DFT results

Zn2GaSbN4 (P-3m1, #164) was studied in r2SCAN+rVV10, where its unit cell volume equals 89.52 Å³ and its number of atoms in the cell equals 8.

KPdSn4 (I4/mcm, #140) was studied in DFT-r2SCAN, where its unit cell volume equals 720.2 Å³ and its number of formula units Z equals 4.

Within DFT-r2SCAN, La2SnTe (I4_1/amd, #141) is found to have a unit cell volume of 565.3 Å³ and a number of formula units Z of 4.

Within DFT-r2SCAN, NaSc(SeO3)2 (Pnma) is found to have a unit cell volume of 573.2 Å³ and a number of atoms in the cell of 40.

merenskyite (palladium ditelluride) was studied in r2SCAN+rVV10, where its unit cell volume equals 73.73 Å³ and its number of atoms in the cell equals 3.

Cu3Ga4 (C2/m, #12) was studied in DFT-r2SCAN, where its unit cell volume equals 209.7 Å³ and its number of formula units Z equals 2.

titanium sesquioxide (P-1, #2) was studied in r2SCAN+U, where its unit cell volume (Z = 6) equals 324.6 Å³ and its volume per atom equals 10.82 Å³.

GaAlBi2 (P3m1, #156) was studied in WC, where its unit cell volume equals 129.9 Å³ and its number of atoms in the cell equals 4.